orthorhombic FeCoPt (space group Imm2) by EAM (force field) → unit cell volume 72.64 Å³, number of atoms in the cell 6, volume per atom 12.11 Å³
rhombohedral Zr₂GeSiO₈ (space group R3m) by MACE-MPA-0+D3(BJ) (machine-learned potential) → unit cell volume (hexagonal axes, 36 atoms) 904.0 Å³
orthorhombic Ga₂GeTe (space group Pmn2₁) by MACE-MPA-0 (machine-learned potential) → unit cell volume (8 atoms) 218.5 Å³
cubic C₄H₆AuF₆N₂P (space group Pa3̄) by SevenNet-l3i5+D3(BJ) (machine-learned potential) → unit cell volume 954.1 Å³, number of formula units Z 4
rhombohedral GaAlSb₂ (space group R3m) by r²SCAN+rVV10 → unit cell volume (hexagonal axes) 347.4 Å³, number of formula units Z 3, volume per atom 28.95 Å³
orthorhombic LaLuAg₂O₂ (space group Imma) by MS1 → unit cell volume 466.3 Å³, number of atoms in the cell 24
rhombohedral CdHgSTe (space group R3m) by PET-OMAD-S (machine-learned potential) → unit cell volume (hexagonal axes, 12 atoms) 355.1 Å³
trigonal ZnAlAsSe (space group P3m1) by r²SCAN+rVV10 → unit cell volume 271.3 Å³, number of formula units Z 3
tetragonal B₂AsSb (space group P4̄m2) by MACE-MPA-0+D3(BJ) (machine-learned potential) → unit cell volume (Z = 1) 62.52 Å³, volume per atom 15.63 Å³
hexagonal BaSn₃O₄ (space group P6̄2c) by HSE06 → unit cell volume (Z = 2) 312.6 Å³
cubic Y₄PdIn₁₂ (space group Im3̄m) by r²SCAN → unit cell volume 819.4 Å³, number of atoms in the cell 34, volume per atom 24.10 Å³
orthorhombic HgPb₃S₃Se (space group Pmmm) by PET-MAD-S 1.6 (machine-learned potential) → unit cell volume 209.4 Å³, number of formula units Z 1
Er2Sn2O7 (space group Fd-3m) by r²SCAN+rVV10 → unit cell volume (88 atoms) 1096 Å³
monoclinic TaNb₃As₂Sb₂ (space group Cm) by PBE → unit cell volume (16 atoms) 315.6 Å³
low quartz (silicon dioxide) by SevenNet-0 (machine-learned potential) → unit cell volume (Z = 3) 120.3 Å³, volume per atom 13.37 Å³
Sc3MgFe2Si4 (space group Cm) by r²SCAN → unit cell volume (Z = 2) 326.6 Å³
trigonal RbPbMn₂Cl₈ (space group P3̄) by r²SCAN+U+rVV10 → unit cell volume 338.4 Å³, number of formula units Z 1
SnPbSe2 (space group R-3m) by r²SCAN → unit cell volume (hexagonal axes, 12 atoms) 340.9 Å³
trigonal Ba₄Ni₃C₁₈ (space group P3̄m1) by r²SCAN+rVV10 → unit cell volume (Z = 1) 334.5 Å³
orthorhombic manganese phosphide (space group Pnma) by PBEsol → unit cell volume (8 atoms) 91.66 Å³
monoclinic GdI₂Br (space group C2/m) by r²SCAN → unit cell volume 721.6 Å³, number of formula units Z 4
hexagonal manganese arsenide (space group P6₃/mmc) by r²SCAN → unit cell volume (8 atoms) 143.0 Å³
YBiSnO6 (space group P2/c) by r²SCAN+rVV10 → unit cell volume (Z = 4) 455.4 Å³
monoclinic CaCdC₄N₄S₄ (space group C2) by PBEsol+D3(BJ) → unit cell volume 493.1 Å³, number of formula units Z 2
orthorhombic GaAl₂B₂N₅ (space group Imm2) by r²SCAN → unit cell volume 172.5 Å³, number of formula units Z 2
hexagonal Zr₃O₂S (space group P6₃/mmc) by MACE-MPA-0 (machine-learned potential) → unit cell volume (12 atoms) 176.4 Å³
ScTlS2O8 (space group P-3m1) by MACE-MPA-0 (machine-learned potential) → unit cell volume (12 atoms) 201.5 Å³, volume per atom 16.79 Å³
hexagonal In₂GaAlS₆ (space group P6̄m2) by PET-MAD-S 1.6+D3(BJ) (machine-learned potential) → unit cell volume 206.3 Å³, number of formula units Z 1, volume per atom 20.63 Å³
Lu2Co3Si5 (space group C2/c) by r²SCAN → unit cell volume (Z = 4) 563.2 Å³
monoclinic CdHg₃Se₃Te (space group Cm) by WC → unit cell volume 495.5 Å³, number of formula units Z 2
Mn3Ga2Al2 (space group C2/m) by r²SCAN → unit cell volume (14 atoms) 197.8 Å³
Cu2NiO3 (space group P42/mmc) by PET-MAD-S 1.6 (machine-learned potential) → unit cell volume 123.8 Å³, number of atoms in the cell 12